Calculated properties

[r2SCAN] monoclinic CdGeO₃ (cadmium metagermanate) in No. 15: net magnetic moment μ = 0.0 μB per atom
[r2SCAN+SOC] tetragonal Cu₂MoS₄ (copper(I) tetrathiomolybdate) in No. 111, electrons (remark: The undoped crystal's own electrons and holes change the coefficient by 10 μV/K or more up to 10¹⁸ per cm³ at 900 K, and the second set's often at heavier doping and lower temperature too. Those values hang on the gap, and on giving electrons and holes the same relaxation time. r2SCAN usually makes a gap too narrow. HSE06 gives these bands a gap of 1.82 eV): thermopower S with 1e+18 carriers/cm³ at 900 K = -553 uV/K, thermopower S with 1e+19 carriers/cm³ at 900 K = -565 uV/K, thermopower S with 1e+20 carriers/cm³ at 900 K = -371 uV/K, thermopower S with 1e+21 carriers/cm³ at 900 K = -183 uV/K